DFT results

| Crystal | Symmetry | Functional | Remark | Result |
|---|---|---|---|---|
| B20 RuGe | - | HISS | - | unit cell volume 110.6 Å³; number of formula units Z 4 |
| Ti$_{2}$V$_{3}$Fe | R$\bar{3}$m | HSEsol | - | unit cell volume (hexagonal axes, 18 atoms) 242.6 Å³ |
| YGaO3 | R-3c | DFT-PBEsol | - | unit cell volume (hexagonal axes) 327.9 Å³; number of formula units Z 6 |
| CrSI | Pmmn | rev-vdW-DF2 | - | unit cell volume 151.3 Å³; number of formula units Z 2; volume per atom 25.22 Å³ |
| calcite-type vanadium borate | - | DFT-r2SCAN | - | unit cell volume (hexagonal axes) 268.2 Å³; number of atoms in the cell 30; volume per atom 8.940 Å³ |
| TlSe-type thallium indium ditelluride | - | MS2 | - | unit cell volume 509.0 Å³; number of formula units Z 4 |
| CdZn$_{7}$S$_{5}$Se$_{3}$ | P3m1 | DFT-r2SCAN | - | unit cell volume (16 atoms) 342.8 Å³; volume per atom 21.43 Å³ |
| CdZnGa$_{4}$O$_{8}$ | F$\bar{4}$3m | SCAN | - | unit cell volume 610.5 Å³; number of formula units Z 4; volume per atom 10.90 Å³ |
| Ti4N5 | I4/m | DFT-r2SCAN | - | unit cell volume 183.1 Å³; number of formula units Z 2 |
| SnGe$_{4}$Si | P2$_{1}$ | DFT-PBEsol | - | unit cell volume (12 atoms) 286.8 Å³ |
| Ag$_{3}$Pt$_{3}$Si$_{2}$ | Pmmm | MACE-MPA-0 (machine-learned potential) | - | unit cell volume 126.2 Å³; number of formula units Z 1 |
| Cd$_{4}$SSe$_{2}$Te | I$\bar{4}$2m | DFT-HSE06 | - | unit cell volume (16 atoms) 472.1 Å³; volume per atom 29.50 Å³ |
| RbAuS$_{2}$ | P4/mbm | DFT-HSE06 | - | unit cell volume (8 atoms) 219.4 Å³; volume per atom 27.43 Å³ |
| SnGe2Si2 | R3m | DFT-PBE | - | unit cell volume (hexagonal axes) 742.2 Å³; number of formula units Z 6 |
| Zr$_{2}$CoIr$_{3}$In$_{2}$ | C222 | DFT-PBEsol | - | unit cell volume (16 atoms) 262.1 Å³ |
| Ir$_{4}$GaGe$_{3}$ | R3 | r2SCAN+rVV10 | - | unit cell volume (hexagonal axes, Z = 3) 347.5 Å³ |
| Ir2PdZn3 | Cmmm | DFT-r2SCAN | - | unit cell volume 163.3 Å³; number of formula units Z 2; volume per atom 13.61 Å³ |
| Co$_{2}$PdPt | P2$_{1}$/m | DFT-PBEsol | - | unit cell volume (Z = 2) 103.3 Å³ |
| HfZr$_{3}$W$_{4}$N$_{4}$ | I4mm | DFT-PBEsol | - | unit cell volume (24 atoms) 317.3 Å³ |
| dolomite calcium magnesium carbonate | R$\bar{3}$ | r2SCAN+rVV10 | - | unit cell volume (hexagonal axes, 30 atoms) 315.3 Å³ |
| fcc titanium | - | MS2 | - | unit cell volume (4 atoms) 68.24 Å³ |
| AlGa3Se6 | Cm | DFT-PBEsol | - | unit cell volume 550.9 Å³; number of formula units Z 2 |
| Ni4Ta2O9 | P-3c1 | r2SCAN+U | - | unit cell volume (Z = 2) 318.0 Å³; volume per atom 10.60 Å³ |
| SiB | R3m | r2SCAN+SOC | - | unit cell volume (hexagonal axes, Z = 6) 122.0 Å³ |
| SnSi5 | P3m1 | DFT-PBE | - | unit cell volume (Z = 1) 136.6 Å³; volume per atom 22.76 Å³ |
| V$_{3}$MnIr$_{4}$ | Cmmm | DFT-r2SCAN | - | unit cell volume (Z = 2) 219.7 Å³ |
| Li$_{3}$PTe$_{4}$ | Pmn2$_{1}$ | DFT-r2SCAN | - | unit cell volume (16 atoms) 479.7 Å³ |
| VMnB | Fmmm | DFT-PBEsol | - | unit cell volume (24 atoms) 224.0 Å³; volume per atom 9.334 Å³ |
| V$_{4}$MnNiIrSn | P4/nmm | DFT-r2SCAN | - | unit cell volume 224.8 Å³; number of formula units Z 2 |
| Ni$_{4}$Cu$_{3}$ | I4/mmm | DFT-r2SCAN | doubtful | unit cell volume 153.3 Å³; number of atoms in the cell 14; volume per atom 10.95 Å³ |
| Be5Au | F-43m | CHGNet 0.3.0 (machine-learned potential) | - | unit cell volume (24 atoms) 231.2 Å³; volume per atom 9.633 Å³ |
| Pb$_{4}$SnSSe$_{4}$ | C2/m | DFT-r2SCAN | - | unit cell volume (20 atoms) 569.1 Å³ |